Calculated properties

With DFT-r2SCAN, we obtain for HfCuZn (Immm, orthorhombic) a reflectance (450 nm) of 48 %, a reflectance (550 nm) of 59 %, a reflectance (633 nm) of 61 % and a reflectance (650 nm) of 60 %.
With DFT-r2SCAN, we obtain for Y2Rh6BC (Fm-3m) a reflectance (450 nm) of 58 %, a reflectance (550 nm) of 53 %, a reflectance (633 nm) of 53 % and a reflectance (650 nm) of 53 %.
With r2SCAN+rVV10, we obtain for Ba₂GaAsN (P2₁/m, monoclinic) a reflectance (450 nm) of 29 %, a reflectance (550 nm) of 27 %, a reflectance (633 nm) of 26 % and a reflectance (650 nm) of 26 %.
With r2SCAN+rVV10, we obtain for Ag5Te6 (C2/m) a reflectance (450 nm) of 49 %, a reflectance (550 nm) of 79 %, a reflectance (633 nm) of 84 % and a reflectance (650 nm) of 85 %.
Calculations on Ca₂ScHfSb₄ (P2/m, monoclinic) with r2SCAN+rVV10 yield a reflectance (450 nm) of 29 %, a reflectance (550 nm) of 35 %, a reflectance (633 nm) of 44 % and a reflectance (650 nm) of 44 %.
Calculations on ScCoIr₂B₂ (Cmmm, orthorhombic) with DFT-r2SCAN yield a reflectance (450 nm) of 49 %, a reflectance (550 nm) of 53 %, a reflectance (633 nm) of 52 % and a reflectance (650 nm) of 53 %.
With DFT-r2SCAN, we obtain for Ti₂CuH₂ (I4/mmm, tetragonal) a reflectance (450 nm) of 41 %, a reflectance (550 nm) of 46 %, a reflectance (633 nm) of 51 % and a reflectance (650 nm) of 52 %.
With DFT-r2SCAN, we obtain for ZrPdCuGa (F-43m, cubic) a reflectance (450 nm) of 45 %, a reflectance (550 nm) of 41 %, a reflectance (633 nm) of 50 % and a reflectance (650 nm) of 51 %.